compound  symmetry  case  functional  result
manganese iron copper nitride Mn2FeCuN  P4/mmm, tetragonal  -  r²SCAN  mean Bader atomic volume of manganese 11.1 Å3; mean Bader atomic volume of iron 11.5 Å3; mean Bader atomic volume of copper 15.5 Å3; mean Bader atomic volume of nitrogen 9.1 Å3
YNiB4  Cmmm  -  r²SCAN  color coordinate L* 69; CIE 1976 a* coordinate 0.00; CIE b* -2; metric chroma C*_ab 2
Ba8Pt3Ag2  C2/m  -  r²SCAN  interstitial electron count per f.u. 0.04
cubic O8W2Zr  P213, cubic  -  r2SCAN, corrected for spin-orbit coupling  heat of formation -2.6 eV atom⁻¹
TiAu4  I4/m  +3% uniaxial strain along [110], other dimensions held  HSE12  calculated energy gap 0.0 eV
BaSb2F12  P-1  -  r2SCAN+rVV10 shifted to the HSE06 gap  zero-frequency electronic refractive index 1.49; ε_∞ 2.23; real part of the complex refractive index at 589 nm 1.50; zero-frequency electronic birefringence Δn(0) 0.014; birefringence (λ = 589 nm) 0.014; Abbe number V_d 87
vacancy-ordered double perovskite Cl6Cs2Te  -  neutral Te antisite on the Cl site (Te_Cl), periodic cell with 36 atoms  r²SCAN  average nearest-neighbor outward relaxation at the defect site -0.144 angstrom; maximum displacement of a host atom from its unrelaxed position 0.172 angstrom
scandium tantalum carbide Sc5TaC4  C2/m, monoclinic  -  r²SCAN  number of electrons in occupied 3d states per Sc atom 1.7; normalized first moment of the occupied Sc 3d projected density of states about E_F -1.96 eV; number of electrons in occupied 5d states per Ta atom 3.6; number of electrons in occupied 2p states per C atom 3.5; normalized first moment of the occupied C 2p projected density of states about E_F -2.45 eV